Simulation summary

Compound & Space group & Case & Functional & Remark & Result \\
\hline
natisite-type Na$_2$TiGeO$_5$ & - & electron carriers & r2SCAN + SOC & - & thermoelectric power (TEP) at 900 K with doping of 1e+18 per cubic centimetre -832 μV/K; thermoelectric power (TEP) at 900 K with doping of 1e+19 per cubic centimetre -634 μV/K; thermoelectric power (TEP) at 900 K with doping of 1e+20 per cubic centimetre -436 μV/K; thermoelectric power (TEP) at 900 K with doping of 1e+21 per cubic centimetre -236 μV/K \\
tetragonal HfNi$_2$Si$_2$ (hafnium nickel silicide) & I4/mmm & (001) slab, a half layer of Hf termination above Si & r2SCAN meta-GGA & - & specific surface energy 2.3 J m⁻² \\
orthorhombic RbF·2H$_2$O & Pmc2$_1$ & - & r2SCAN+rVV10 & - & number of electrons in occupied 4p states per Rb atom 6.0; centroid of the occupied Rb 4p PDOS (E$_{VBM}$ = 0) -7.57 eV; number of electrons in occupied 2p states per O atom 5.1; centroid of the occupied O 2p PDOS (E$_{VBM}$ = 0) -2.37 eV; number of electrons in occupied 1s states per H atom 0.4; centroid of the occupied H 1s PDOS (E$_{VBM}$ = 0) -5.68 eV \\
monoclinic S2 Te1 & C2 & - & rVV10 & doubtful: it relaxed to a cell whose proportions differ from the given one's by over 8% & average volume per atom 27 Å^3/atom \\